Computed values

Ru₄Hf₃Si (space group No. 229); PBEsol; conventional cell volume 245.7 Å³; number of atoms in the cell 16
YAG (Y₃Al₅O₁₂) (space group No. 230); PBE; conventional cell volume (Z = 8) 1776 Å³
Al4Se3S (space group P3m1); PBE+D3(BJ); conventional cell volume 189.6 Å³; number of atoms in the cell 8
ullmannite-type IrSbSe (space group No. 198); SCAN; conventional cell volume (Z = 4) 237.4 Å³; volume per atom 19.78 Å³
Rb₃NaAu₂Bi₂ (space group No. 6); PBEsol; conventional cell volume 281.7 Å³; number of formula units Z 1; volume per atom 35.21 Å³
PbHgSn₂Se₄ (space group No. 47); MACE-MPA-0 (machine-learned potential); conventional cell volume (8 atoms) 218.4 Å³
Ca₂MgTe₃ (space group No. 164); PBEsol+D3(BJ); conventional cell volume 170.2 Å³; number of formula units Z 1
PtIn₂Se₅ (space group No. 166); r²SCAN+rVV10; conventional cell volume (hexagonal axes, 24 atoms) 625.0 Å³; volume per atom 26.04 Å³
Y2Zn17 (space group R-3m); r²SCAN; conventional cell volume (hexagonal axes) 884.1 Å³; number of atoms in the cell 57
Ta₂WO₇ (space group No. 4); r²SCAN+rVV10; conventional cell volume (Z = 6) 685.8 Å³
Sr₄Fe₃ZrO₁₂ (space group No. 148); r²SCAN+U; conventional cell volume (hexagonal axes, 120 atoms) 1454 Å³
CsZnP (space group No. 187); HSE06; conventional cell volume 85.98 Å³; number of formula units Z 1
NbMo3Se8 (space group Pm); PBE+D3(BJ); conventional cell volume 240.5 Å³; number of formula units Z 1; volume per atom 20.04 Å³
LaAu2Ge2 (space group I4/mmm); HSEsol; conventional cell volume (10 atoms) 202.2 Å³
MgTiRhIn (space group No. 216); PET-OMAD-S (machine-learned potential); conventional cell volume 262.4 Å³; number of atoms in the cell 16
NbNiSi (space group No. 139); MACE-MPA-0 (machine-learned potential); conventional cell volume 163.3 Å³; number of atoms in the cell 12
Cs₃CoFeO₅ (space group No. 6); PBE+U; conventional cell volume (Z = 2) 452.8 Å³
NaCu₃Ru₂S₆ (space group No. 12); WC; conventional cell volume (Z = 2) 458.5 Å³
ZnCuOS (space group No. 47); MACE-MPA-0 (machine-learned potential); conventional cell volume 57.87 Å³; number of formula units Z 1; volume per atom 14.47 Å³
TaWCN (space group P3m1); SevenNet-0 (machine-learned potential); conventional cell volume 43.71 Å³; number of formula units Z 1; volume per atom 10.93 Å³
FeAl₂Ge (space group No. 51); r²SCAN; conventional cell volume (80 atoms) 1232 Å³; volume per atom 15.40 Å³
Co₆RhNi (space group No. 25); r²SCAN; conventional cell volume (8 atoms) 89.13 Å³; volume per atom 11.14 Å³
MnFe₇ (space group No. 225); HSE06; conventional cell volume (Z = 4) 422.8 Å³
GeF2 (space group Pnma); PBEsol (remark: doubtful); conventional cell volume (Z = 4) 183.1 Å³